DFT results

formula; space group; case; functional; remark; result
PbZnInBr5; C2/c; -; r²SCAN+rVV10; -; formation energy -0.91 eV atom⁻¹
CaNb(PO4)2; C2/m; -; r²SCAN; -; "critical temperature for antiferromagnetic order 5.7 K; T_ord (mean field) 35 K; Curie–Weiss temperature -33 K; energy span of the magnon dispersion 18 meV; spin-wave velocity vsw (maximum) 14 km s⁻¹"
C12H8CuN2O4; Cc; -; r²SCAN+rVV10; -; magnetization M 0.00 μ_B/atom
amorphous Ge24S61.6Te14.4; -; -; r²SCAN+D3; a learned potential made the glass; calculated bandgap without tail states 1.892 eV
CoNi5; P-6m2; -; revTPSS; -; magnetization M 0.84 μ_B/atom
C2H4LiO5P; P21/c; -; r²SCAN+rVV10 shifted to the HSE06 gap; -; "zero-frequency electronic refractive index 1.58; optical dielectric constant 2.49; refractive index at 589 nm 1.59; long-wavelength refractive-index anisotropy 0.121; birefringence at 589 nm 0.126; Abbe's number 68"
La4O4TeS2; Amm2; -; r²SCAN; -; r2SCAN Boltzmann-transport lattice thermal conductivity κl along the best-conducting direction at 300 K 6.64 W/(m·K)
Tl3Ac2PuS6; C2/m; -; r²SCAN+rVV10; -; "DOS effective mass md* of the conduction band 13 m0; 300 K effective density of conduction-band states NC 1.2e+21 per cm³; separation between the lowest conduction band and the next one of the same spin 0.06 eV; hole density-of-states effective mass 19 m0; hole effective density of states (Nv) at 300 K 2.1e+21 per cm³; separation of the two highest valence bands in the VBM spin channel 0.14 eV"
ZrP2S6; P42/m; -; r²SCAN+SOC; -; "intrinsic σ/τ along the a axis at 900 K 4.5e-05 ×10¹⁸ per Ω m s; intrinsic electrical conductivity in the c direction divided by the relaxation time at 900 K 9.1e-05 ×10¹⁸ per Ω m s"
V12RhAl3; Pmmm; -; r²SCAN; -; hydrostatic bulk modulus 169 GPa
La2AsS; R-3m; -; r²SCAN+rVV10; metallic, and in good metals electrons carry most of the heat; "bulk modulus divided by modulus of rigidity 1.74; longitudinal sound velocity 4.87 km s⁻¹; sound velocity vT (shear mode) 2.78 km s⁻¹; mean sound speed 3.09 km s⁻¹; characteristic Debye temperature Θ 305 K; minimum lattice thermal conductivity κ_min 0.64 W/(m·K)"
In7SnBi2; P-1; -; r²SCAN+rVV10; -; "In 5s orbital occupancy per atom 1.3; centre of gravity of the occupied In 5s states with respect to the Fermi energy -4.92 eV; In 5p orbital occupancy per atom 1.8; centre of gravity of the occupied In 5p states with respect to the Fermi energy -3.42 eV; Sn 5s orbital occupancy per atom 1.6; centre of gravity of the occupied Sn 5s states with respect to the Fermi energy -6.64 eV"
KAuI2; R-3m; -; r²SCAN+rVV10; -; "electric field gradient (EFG) Vzz at potassium nuclei 0.45 ×10²¹ V/m²; ηQ(K) 0.00; modulus of the potassium nuclear quadrupole coupling e²Qq/h 0.650 MHz; highest ν_NQR(K) 0.325 MHz; electric field gradient (EFG) Vzz at iodine nuclei 48.3 ×10²¹ V/m²; ηQ(I) 0.00"
Ra3Mo2O9; Cm; -; r²SCAN+U; -; calculated minimum direct band gap 2.72 eV
Na2MgSiTe4; I-42m; -; r²SCAN; -; lowest Γ-point phonon frequency excluding acoustic modes (imaginary reported as negative) 53.81 1/cm
Zn2SnSiAs4; I-42m; -; HSE06+SOC; -; "intrinsic Seebeck coefficient at 600 K with DOS scattering -445 uV/K; intrinsic Seebeck coefficient at 900 K with DOS scattering -350 uV/K"
K2TlBiF6; R3; -; r²SCAN shifted to the HSE06 gap+SOC; -; "photon energy hν at the 1 per micron onset of direct absorption 4.90 eV; calculated energy difference ΔE (absorption onset minus band gap) 0.22 eV; photon energy hν at the 10 per micron onset of direct absorption 5.07 eV; absorption coefficient at 589 nm from direct transitions 0.00 per μm; ideal solar cell efficiency η (thickness L = 0.5 μm, direct absorption) 0.0 %"
GaN; -; Ga vacancy defect next to Ga-site In; HSE06; In_Ga–v_Ga can rearrange into a lower defect; "net spin moment at charge -1 2 Bohr magnetons; net spin moment at charge -2 1 Bohr magnetons; net spin moment at charge -3 0 Bohr magnetons"
Zr5GaBi3; P63/mcm; -; r²SCAN; -; formation energy -0.59 eV atom⁻¹
Y2Ir5B2; R-3m; -; r²SCAN; metallic, and in good metals electrons carry most of the heat; "bulk modulus divided by modulus of rigidity 2.24; longitudinal sound velocity 5.07 km s⁻¹; sound velocity vT (shear mode) 2.68 km s⁻¹; mean sound speed 3.00 km s⁻¹; characteristic Debye temperature Θ 362 K; minimum lattice thermal conductivity κ_min 0.96 W/(m·K)"
cubic BAs; F-43m; B-site Be next to antisite As on the B sublattice; r²SCAN; -; "pairing energy for (As_B-Be_B)^+1 formed from As_B^+2 + Be_B^-1 (> 0 is attractive) 0.89 eV; pairing energy for (As_B-Be_B)^0 formed from As_B^+1 + Be_B^-1 (> 0 is attractive) 0.51 eV; pairing energy for (As_B-Be_B)^-1 formed from As_B^0 + Be_B^-1 (> 0 is attractive) 0.18 eV"
Y6GeSe4; Cmcm; -; r²SCAN+rVV10; -; "average partial charge on yttrium by Bader partitioning 1.51 e; average partial charge on germanium by Bader partitioning -2.47 e; average partial charge on selenium by Bader partitioning -1.64 e"
Gd3Ni; Pnma; -; r²SCAN; -; "shear modulus G 21.3 GPa; elastic modulus 55.3 GPa; Poisson coefficient 0.30; theoretical density 8.07 g/cc; hydrostatic bulk modulus 45.3 GPa; universal anisotropy 0.11"
Cu2InAlSe2S2; P1; -; r²SCAN shifted to the HSE06 gap; -; "n (λ = 589 nm, E at 18° to c) 2.88; n (λ = 589 nm, E at 38° to b) 2.92; refractive index at 589 nm in a direction 38° from the a axis 2.92"